compound & space group & method & result \\
\hline
LaSF & P6$_{3}$/mmc & r2SCAN+SOC & valence-band spin splitting 0.00 meV; coefficient α of the SOC-induced valence-band spin splitting 0.00 eV Å; SOC-induced conduction-band spin splitting 0.00 meV; conduction-band spin-splitting coefficient α 0.00 eV Å \\
AlNbPt$_{2}$ & P6$_{3}$/mmc & DFT (r2SCAN) & bulk modulus B$_{0}$ 221 GPa \\